When La2PdAl4Ge2 (space group I4/mmm) is calculated with r2SCAN, the real part of the dielectric function at 633 nm is 5.8 and the imaginary permittivity ε″ at 633 nm is 15.
When MgScZrS4 (space group Imma) is calculated with r2SCAN, the real part of the dielectric function at 633 nm is 4.5 and the imaginary permittivity ε″ at 633 nm is 0.32.
When monoclinic TaNi3 is calculated with r2SCAN, the real part of the dielectric function at 633 nm is 12 and the imaginary permittivity ε″ at 633 nm is 30.
When MnRh4Ga3 (space group R-3m) is calculated with r2SCAN, the real part of the dielectric function at 633 nm is 6.2 and the imaginary permittivity ε″ at 633 nm is 18.
We ran r2SCAN on CuAu3In (space group Pmmn) and found that its real part of the dielectric function at 633 nm is -13 and its imaginary permittivity ε″ at 633 nm is 8.4.
When ScZrCoZn (space group F-43m) is calculated with r2SCAN, the real part of the dielectric function at 633 nm is -1.4 and the imaginary permittivity ε″ at 633 nm is 19.
When Au7Ga (space group Fm-3m) is calculated with r2SCAN, the real part of the dielectric function at 633 nm is -12 and the imaginary permittivity ε″ at 633 nm is 11.
We ran r2SCAN on SrAg2Ga (space group P6_3/mmc) and found that its real part of the dielectric function at 633 nm is -5.3 and its imaginary permittivity ε″ at 633 nm is 5.2.